DFT results

Compound; Symmetry; Functional; Elongation of the Wulff shape; Flatness of the crystal's equilibrium form; Surface area fraction of the dominant form on the equilibrium crystal shape [%]; Average surface energy of the equilibrium crystal shape [J/m^2]; Formation energy of a 5-nanometer particle [eV per atom]; Wadell sphericity of the Wulff polyhedron
NbPdGe (niobium palladium germanide); Pnma; DFT-r2SCAN; 1.04; 1.03; 38.2; 1.75; -0.300; 0.94